First-principles data

We ran r2SCAN meta-GGA on LuCoGa<sub>5</sub> (space group P4/mmm) and found that its net moment per formula unit is 0.00 μB.

When Pb8Ge7RuF48 (space group P-1) is calculated with PBE0 (remark: the magnetic order is undecided), the net moment per formula unit is 2.00 μB.

We ran r2SCAN meta-GGA on Sc<sub>3</sub>S<sub>4</sub> (space group I-43d) and found that its magnetic moment is 0.00 μB/formula unit.

We ran r2SCAN+U on PbMo<sub>3</sub>O<sub>6</sub>(PO<sub>4</sub>)<sub>2</sub> (space group P2<sub>1</sub>/m) and found that its total magnetic moment per formula unit is 0.00 μB.

When Cu2 Dy1 Pb1 (space group Fm-3m) is calculated with PBEsol+SOC (remark: another spin order may be lower), the total spin moment per formula unit is 4.53 μB.

When NbFe4Co (space group F-43m) is calculated with r2SCAN meta-GGA, the total spin moment per formula unit is 9.93 μB.

When PrRhSn (space group P-62m) is calculated with r2SCAN+rVV10 (remark: 4f moments left out), the net moment is 0.00 μB/formula unit.

We ran r2SCAN meta-GGA on Ti<sub>2</sub>MoCu (space group P4/mmm) and found that its net moment per formula unit is 0.00 μB.

We ran r2SCAN meta-GGA on ZrTi<sub>2</sub>Ge (space group Cmcm) and found that its net moment m per formula unit is 0.00 Bohr magnetons.

When As<sub>2</sub>O<sub>2</sub>S (space group P2<sub>1</sub>2<sub>1</sub>2) is calculated with r2SCAN+rVV10, the magnetic moment is 0.00 μB per formula unit.

When NbNi<sub>7</sub> (space group Fm-3m) is calculated with PBEsol+SOC (remark: doubtful), the net moment per formula unit is 0.12 μB.

We ran optPBE-vdW on Mn<sub>2</sub>Al<sub>2</sub>SiGe (space group Imma) (remark: another spin order may be lower) and found that its magnetic moment is 3.18 μB per formula unit.

We ran r2SCAN+rVV10 on VMnSn<sub>2</sub>Sb<sub>2</sub> (space group F222) and found that its magnetic moment is 2.37 μB/formula unit.

We ran DFT-LDA on Mn<sub>2</sub>CoNi (space group Cmmm) (remark: another spin order may be lower) and found that its total magnetic moment is 1.19 μB per formula unit.

We ran WC on Cr<sub>2</sub>WRh<sub>9</sub> (space group P-3m1) (remark: another spin order may be lower) and found that its magnetic moment is 3.18 μB/formula unit.

When Ti<sub>2</sub>Au<sub>3</sub>N (space group P-3m1) is calculated with r2SCAN meta-GGA, the net magnetic moment is 0.00 μB per formula unit.